Simulation summary

formula & symmetry & functional & isochoric specific heat at 298 K [J/(g K)] \\
\hline
LaBiO$_2$Se & P2$_1$/m & DFT-r2SCAN & 0.243 \\
ZnCr2F12 & P-1 & r²SCAN+U+rVV10 & 0.746 \\
NH$_4$Gd(C$_2$O$_4$)$_2$·H$_2$O & P2/c & r²SCAN+rVV10 & 0.731 \\
AgZnF$_4$ & P2$_1$/c & DFT-r2SCAN & 0.530 \\
ZnScInF$_6$ & P312 & DFT-r2SCAN & 0.579 \\
chalcopyrite NaPN$_2$ & - & DFT-r2SCAN & 0.768 \\
RbGaS$_2$ & C2/c & r²SCAN+rVV10 & 0.417 \\
LiBaSb & P63/mmc & r²SCAN+rVV10 & 0.264 \\
ZnTeO$_4$ & P2/c & DFT-r2SCAN & 0.431 \\
Mg$_2$Mn(PO$_4$)$_2$ & P2$_1$/c & r²SCAN+U & 0.727 \\
HgCd2S3 & Cmc21 & r²SCAN+rVV10 & 0.267 \\
LaMnO$_4$ & I4$_1$/amd & r²SCAN+U & 0.446 \\